Sr3Ag2Sn4 [C2/m] | r²SCAN | convex hull distance ΔE<sub>hull</sub>: 25 meV atom⁻¹ | cohesion energy: 3.25 eV atom⁻¹ | N(E<sub>F</sub>): 0.54 per eV per atom | Sommerfeld constant without mass enhancement: 11.52 mJ/(mol K²) | theoretical density: 5.78 g/cm³ | formation enthalpy with spin-orbit coupling: -0.564 eV atom⁻¹
CaB<sub>3</sub>F<sub>12</sub> [P6<sub>3</sub>/m] | r²SCAN | C<sub>V</sub> at 50 K: 88 J/(mol K) | C<sub>V</sub> at 100 K: 155 J/(mol K) | C<sub>V</sub> at 200 K: 235 J/(mol K) | C<sub>V</sub> at 298 K: 286 J/(mol K) | C<sub>V</sub> at 600 K: 357 J/(mol K) | C<sub>V</sub> at 1000 K: 382 J/(mol K)
Mg5ZnAl2 [Cmcm] | r²SCAN | convex hull distance ΔE<sub>hull</sub>: 67 meV atom⁻¹ | cohesion energy: 2.13 eV atom⁻¹ | N(E<sub>F</sub>): 0.39 per eV per atom | Sommerfeld constant without mass enhancement: 7.44 mJ/(mol K²) | theoretical density: 2.52 g/cm³
BaRu2O8 [C2/m] | PBEsol+DMFT | linear specific heat coefficient γ: 40.40 mJ/(mol K²)
IrFeCaP<sub>2</sub> [I-4m2], (100) facet, 5.8-Å-thick slab | PBEsol+DMFT (remark: doubtful: the cells may differ in a second way, such as a distortion that only some of them made, so their differences needn't come from the stated change) | linear specific heat coefficient γ: 12.555 mJ/(mol K²)
A15 Nb3Pt [Pm-3n] | r²SCAN | orientation-averaged linear thermal expansion coefficient α<sub>L</sub>(300 K): 6.413 10⁻⁶/K | thermodynamic Grüneisen parameter γ<sub>th</sub> at room temperature: 1.769 | constant-pressure heat capacity (Cp) at room temperature: 99.36 J/(mol K) | entropy at 298.15 K: 145.12 J/(mol K)
cadmium selenide (CdSe) [P6<sub>3</sub>/m] | r2SCAN+rVV10 | 50 K vibrational entropy: 20.2 J/(mol K) | 100 K vibrational entropy: 41.8 J/(mol K) | 200 K vibrational entropy: 71.4 J/(mol K) | 298 K vibrational entropy: 90.4 J/(mol K) | 600 K vibrational entropy: 124.6 J/(mol K) | 1000 K vibrational entropy: 150.0 J/(mol K); vs experiment: CdSe (hexagonal, P63mc): standard entropy 83.3 J/(mol K) (298 K)
Zn<sub>4</sub>Ni<sub>15</sub>Mo [P4/mmm] | r²SCAN | convex hull distance ΔE<sub>hull</sub>: 13 meV atom⁻¹ | cohesion energy: 4.17 eV atom⁻¹ | N(E<sub>F</sub>): 0.61 per eV per atom | Sommerfeld constant without mass enhancement: 28.8 mJ/(mol K²) | theoretical density: 9.25 g/cm³
amorphous Al–Hf–Sc–Ta–O (13.6 at.% Al, 11.4 at.% Hf, 5.7 at.% Sc, 5 at.% Ta and 64.3 at.% O) | r2SCAN+rVV10 (remark: a learned potential made the glass) | vibrational entropy at 300 K: 2.10 k_B per atom | zero point energy E<sub>ZP</sub>: 76.6 meV atom⁻¹
amorphous InGeSe (atomic ratio In:Ge:Se = 5:36:59) | r2SCAN+rVV10 (remark: a learned potential made the glass) | vibrational entropy at 300 K: 4.82 k_B per atom | zero point energy E<sub>ZP</sub>: 27.0 meV atom⁻¹
Na4RuO4 [I4/m] | harmonic phonons (r2SCAN, with PBEsol+U's Born charges) | lattice specific heat at 298 K in the harmonic approximation (r2SCAN): 186.3 J/(mol K)
Ru<sub>3</sub>Ta [Pm-3m] | PBEsol+DMFT | linear specific heat coefficient γ: 11.628 mJ/(mol K²)
Ta2RhAuCo2Cd2 [P-4m2], +1% biaxial strain in the (110) plane | PBEsol+DMFT | linear specific heat coefficient γ: 33.096 mJ/(mol K²)
Nd3Te4 [I-43d] | r2SCAN+rVV10 | C<sub>V</sub> at 50 K: 101.5 J/(mol K) | C<sub>V</sub> at 100 K: 149.1 J/(mol K) | C<sub>V</sub> at 200 K: 168.0 J/(mol K) | C<sub>V</sub> at 298 K: 171.5 J/(mol K) | C<sub>V</sub> at 600 K: 173.6 J/(mol K) | C<sub>V</sub> at 1000 K: 174.3 J/(mol K)
alpha-PbO [P4/nmm] | r2SCAN+rVV10 | C<sub>V</sub> at 50 K: 15.8 J/(mol K) | C<sub>V</sub> at 100 K: 26.2 J/(mol K) | C<sub>V</sub> at 200 K: 38.8 J/(mol K) | C<sub>V</sub> at 298 K: 44.0 J/(mol K) | C<sub>V</sub> at 600 K: 48.2 J/(mol K) | C<sub>V</sub> at 1000 K: 49.2 J/(mol K); vs experiment: heat capacity 10.94 cal/(mol K) (red, 298 K)
OsOI<sub>2</sub>Cl [C2/m] | r2SCAN+rVV10 | cohesion energy: 3.59 eV atom⁻¹ | N(E<sub>F</sub>): 0.63 per eV per atom | Sommerfeld constant without mass enhancement: 7.45 mJ/(mol K²) | theoretical density: 6.49 g/cm³ | formation enthalpy with spin-orbit coupling: -0.478 eV atom⁻¹
SnInNb<sub>3</sub> [P2<sub>1</sub>/m] | r²SCAN | convex hull distance ΔE<sub>hull</sub>: 70 meV atom⁻¹ | cohesion energy: 5.12 eV atom⁻¹ | N(E<sub>F</sub>): 0.48 per eV per atom | Sommerfeld constant without mass enhancement: 5.65 mJ/(mol K²) | theoretical density: 8.79 g/cm³ | formation enthalpy with spin-orbit coupling: -0.129 eV atom⁻¹
MoZr<sub>4</sub>CN<sub>4</sub> [Imm2] | PBEsol+DMFT | linear specific heat coefficient γ: 9.24 mJ/(mol K²)
ruthenium aluminide (RuAl) [Pmmn] | PBEsol+DMFT | linear specific heat coefficient γ: 6.684 mJ/(mol K²)
amorphous Hf–Sc–Si–O–N (29.8 at.% Hf, 7.9 at.% Sc, 2 at.% Si, 30.2 at.% O and 30.2 at.% N) | r2SCAN+rVV10 (remark: a learned potential made the glass) | vibrational entropy at 300 K: 2.39 k_B per atom | zero point energy E<sub>ZP</sub>: 70.0 meV atom⁻¹
Mn<sub>3</sub>Se<sub>2</sub>S<sub>4</sub> [P3m1] | r2SCAN+rVV10 | convex hull distance ΔE<sub>hull</sub>: 7 meV atom⁻¹ | cohesion energy: 3.88 eV atom⁻¹ | N(E<sub>F</sub>): 0.16 per eV per atom | Sommerfeld constant without mass enhancement: 3.51 mJ/(mol K²) | theoretical density: 4.34 g/cm³
Sb3SeS3 [P-1] | r2SCAN+rVV10 | convex hull distance ΔE<sub>hull</sub>: 97 meV atom⁻¹ | cohesion energy: 3.10 eV atom⁻¹ | N(E<sub>F</sub>): 0.16 per eV per atom | Sommerfeld constant without mass enhancement: 2.59 mJ/(mol K²) | theoretical density: 4.64 g/cm³ | formation enthalpy with spin-orbit coupling: -0.192 eV atom⁻¹
ZnNi<sub>2</sub>Zr<sub>2</sub> [Immm] | r²SCAN | convex hull distance ΔE<sub>hull</sub>: 28 meV atom⁻¹ | cohesion energy: 4.85 eV atom⁻¹ | N(E<sub>F</sub>): 0.84 per eV per atom | Sommerfeld constant without mass enhancement: 9.95 mJ/(mol K²) | theoretical density: 7.66 g/cm³
Cu<sub>3</sub>CsS<sub>2</sub> [P-3m1] | r2SCAN+rVV10 | 50 K vibrational entropy: 45.6 J/(mol K) | 100 K vibrational entropy: 101.4 J/(mol K) | 200 K vibrational entropy: 180.0 J/(mol K) | 298 K vibrational entropy: 233.4 J/(mol K) | 600 K vibrational entropy: 333.6 J/(mol K) | 1000 K vibrational entropy: 409.2 J/(mol K)